Computed values

BaB6O (space group P4/mmm) / r2SCAN / formation energy: -0.8 eV per atom
CaCs$_2$H$_2$F$_2$ (space group I4/mmm, No. 139) / PET-MAD-S 1.6+D3(BJ) (machine-learned potential) / formation energy: -2.0 eV per atom